Calculated properties

## orthorhombic Yb₃Zn₁₁ [No. 71]
r2SCAN meta-GGA results
Yb 5d partial density of states at the Fermi level per eV per Yb atom: 0.76
Yb 4f partial density of states at the Fermi level per eV per Yb atom: 0.96
Zn 3d partial density of states at the Fermi level per eV per Zn atom: 0.008

## tetragonal As₂BaCuTi [No. 119]
r2SCAN meta-GGA results
Ba 5d partial density of states at the Fermi level per eV per Ba atom: 0.56
Ti 3d partial density of states at the Fermi level per eV per Ti atom: 1.86
Cu 3d partial density of states at the Fermi level per eV per Cu atom: 0.078
As 4s partial density of states at the Fermi level per eV per As atom: 0.011
As 4p partial density of states at the Fermi level per eV per As atom: 0.11

## monoclinic NiP₈Ru₃ [No. 10]
r2SCAN meta-GGA results
Ni 3d partial density of states at the Fermi level per eV per Ni atom: 0.55
Ru 4d partial density of states at the Fermi level per eV per Ru atom: 0.42
P 3p partial density of states at the Fermi level per eV per P atom: 0.20

## orthorhombic Co₄Ga₃Sc₂ [No. 64]
r2SCAN meta-GGA results
Sc 3d partial density of states at the Fermi level per eV per Sc atom: 0.44
Co 3d partial density of states at the Fermi level per eV per Co atom: 0.52
Ga 4s partial density of states at the Fermi level per eV per Ga atom: 0.028
Ga 4p partial density of states at the Fermi level per eV per Ga atom: 0.28

## tetragonal GaLa₅Ru₂ [No. 140]
r2SCAN meta-GGA results
La 5d partial density of states at the Fermi level per eV per La atom: 1.05
La 4f partial density of states at the Fermi level per eV per La atom: 0.12
Ru 4d partial density of states at the Fermi level per eV per Ru atom: 0.36
Ga 4s partial density of states at the Fermi level per eV per Ga atom: 0.023
Ga 4p partial density of states at the Fermi level per eV per Ga atom: 0.72

## orthorhombic In₈Ir₂Sr [No. 55]
r2SCAN meta-GGA results
Sr 4d partial density of states at the Fermi level per eV per Sr atom: 0.14
Ir 5d partial density of states at the Fermi level per eV per Ir atom: 0.21
In 5s partial density of states at the Fermi level per eV per In atom: 0.034
In 5p partial density of states at the Fermi level per eV per In atom: 0.14

## SrCaCuTe3 [Cmcm]
r²SCAN+rVV10 results
Sr 4d partial density of states at the Fermi level per eV per Sr atom: 0.12
Ca 3d partial density of states at the Fermi level per eV per Ca atom: 0.14
Cu 3d partial density of states at the Fermi level per eV per Cu atom: 0.56
Te 5s partial density of states at the Fermi level per eV per Te atom: 0.006
Te 5p partial density of states at the Fermi level per eV per Te atom: 0.77

## monoclinic Nb₃Te₄ [No. 12]
r2SCAN meta-GGA results
Nb 4d partial density of states at the Fermi level per eV per Nb atom: 0.29
Te 5s partial density of states at the Fermi level per eV per Te atom: 0.004
Te 5p partial density of states at the Fermi level per eV per Te atom: 0.055